We ran r2SCAN+DMFT at 600 K with a fixed double counting on Co1 Pd4 Zn3 (I4/mmm) (double counting: fixed, bands: r2scan, kelvin: 600) and found that its relative DMFT spectral weight of the magnetic ions at the poorer gap edge (taken as 0 for no gap or a gap set by a wide band) is 0.00 %.
When Y2Ru2Al (Immm) is calculated with r2SCAN+DMFT at 600 K with a fixed double counting, the relative DMFT spectral weight of the magnetic ions at the poorer gap edge (taken as 0 for no gap or a gap set by a wide band) is 0.00 %.
When Co4 Pt1 (I4/m) (double counting: fixed, bands: pbesol, kelvin: 600) is calculated with PBEsol+DMFT at 600 K with a fixed double counting, the relative DMFT spectral weight of the magnetic ions at the poorer gap edge (taken as 0 for no gap or a gap set by a wide band) is 0.00 %.
We ran r2SCAN+DMFT at 600 K on N5 Ti2 V3 (C2/m) (double counting: following, bands: r2scan, kelvin: 600) and found that its relative DMFT spectral weight of the magnetic ions at the poorer gap edge (taken as 0 for no gap or a gap set by a wide band) is 0.00 %.
When As3 Ba2 Fe2 P1 Zn2 (P4mm) (double counting: fixed, kelvin: 600) is calculated with PBEsol+DMFT at 600 K with a fixed double counting, the relative DMFT spectral weight of the magnetic ions at the poorer gap edge (taken as 0 for no gap or a gap set by a wide band) is 0.00 %.
We ran PBEsol+DMFT at 600 K with a fixed double counting on Pd16 S7 (I4̄3m) and found that its relative DMFT spectral weight of the magnetic ions at the poorer gap edge (taken as 0 for no gap or a gap set by a wide band) is 0.00 %.
When Li2MgTi3Sb2Te3 (R3m) is calculated with r2SCAN+DMFT at 600 K with a fixed double counting, the relative DMFT spectral weight of the magnetic ions at the poorer gap edge (taken as 0 for no gap or a gap set by a wide band) is 0.00 %.
We ran PBEsol+DMFT at 600 K with a fixed double counting on Ni2Pd3B (P4332) (double counting: fixed, bands: pbesol, kelvin: 600) and found that its relative DMFT spectral weight of the magnetic ions at the poorer gap edge (taken as 0 for no gap or a gap set by a wide band) is 0.00 %.